Q: What does r2SCAN+rVV10 give for trigonal Be<sub>2</sub>CaAs<sub>2</sub> [P-3m1]?
A: The volume of the conventional unit cell (Z = 1) is 87.45 Å³ and the volume per atom is 17.49 Å³.

Task: estimate the r2SCAN+SOC result for monoclinic Sn<sub>3</sub>AgLa<sub>2</sub> [Cm].
Answer: cell volume 331.0 Å³, number of formula units Z 2 and volume per atom 27.59 Å³

Task: estimate the vdW-DF3-opt2 result for tetragonal NbCsNa<sub>2</sub>O<sub>4</sub> [I-42m].
Answer: cell volume V (Z = 2) 286.4 Å³

Task: estimate the r²SCAN result for tetragonal MgLiCsS<sub>2</sub> [I-4m2].
Answer: unit cell volume 248.5 Å³, number of atoms in the cell 10 and volume per atom 24.85 Å³

Task: estimate the r²SCAN result for tetragonal GaLaGe [I4<sub>1</sub>md].
Answer: volume of the unit cell (Z = 4) 280.7 Å³

Q: What does rVV10 give for monoclinic Pt<sub>2</sub>S<sub>3</sub>Se [Cm]?
A: The unit-cell volume is 238.0 Å³ and the number of formula units Z is 2.

Q: What does PET-OMAD-S (machine-learned potential) give for orthorhombic PtK<sub>2</sub>Te<sub>2</sub> [Immm]?
A: The unit cell volume (10 atoms) is 318.3 Å³.

Task: estimate the PET-OMAD-S+D3(BJ) (machine-learned potential) result for 4H-silicon carbide.
Answer: unit cell volume 81.35 Å³, number of atoms in the cell 8 and volume per atom 10.17 Å³

Q: What does SevenNet-0 (machine-learned potential) give for orthorhombic boron sulfide [Cmc2<sub>1</sub>]?
A: The cell volume is 308.8 Å³ and the number of atoms in the cell is 20.

Task: estimate the revPBE+D3(BJ) result for silver subfluoride (Ag2F) [P-3m1].
Answer: conventional cell volume (Z = 1) 43.72 Å³ and volume per atom 14.57 Å³

Q: What does r²SCAN give for TaTi2InB [P4/mmm]?
A: The cell volume V (5 atoms) is 81.41 Å³.

Q: What does r²SCAN give for monoclinic Al<sub>3</sub>GaInY<sub>2</sub>N<sub>7</sub> [Cm]?
A: The unit-cell volume is 368.9 Å³ and the number of formula units Z is 2.